DFT results

cubic Li$_4$Be$_3$(PO$_4$)$_3$I [P$\bar{4}$3n, cubic]
functional: r²SCAN
P 3p orbital occupancy per atom: 1.1
VBM-referenced center of mass of the occupied P 3p partial DOS: -6.01 eV
O 2p orbital occupancy per atom: 5.1
VBM-referenced center of mass of the occupied O 2p partial DOS: -3.59 eV
I 5p orbital occupancy per atom: 5.6
VBM-referenced center of mass of the occupied I 5p partial DOS: -0.06 eV

orthorhombic AlSnO(BO$_3$) [Pnma, orthorhombic]
functional: r²SCAN
B/G: 1.46
longitudinal sound velocity: 6.42 km s⁻¹
speed of sound (transverse waves): 3.84 km s⁻¹
average sound velocity: 4.25 km s⁻¹
Debye temperature: 562 K
minimum lattice thermal conductivity: 1.6 W m⁻¹ K⁻¹

rhombohedral SrY$_2$Ni$_9$ [R$\bar{3}$m, rhombohedral]
functional: r²SCAN
strontium site moment: -0.03 Bohr magnetons
yttrium site moment: -0.07 Bohr magnetons

triclinic BaCrSn$_2$F$_8$ [P$\bar{1}$, triclinic]
functional: r²SCAN+U+rVV10
shortest Cr–F distance: 1.94 Å
shortest Sn–F distance: 2.18 Å
shortest Ba–F distance: 2.65 Å